DFT results

Crystal	Space group	Functional	Result
Y2RuSi	P4/mmm	DFT (PBEsol)	volume of the conventional unit cell 79.87 Å³; number of formula units Z 1
hexagonal ScHfNi4Al2	P-6m2	DFT (PBEsol)	volume of the conventional unit cell (8 atoms) 112.8 Å³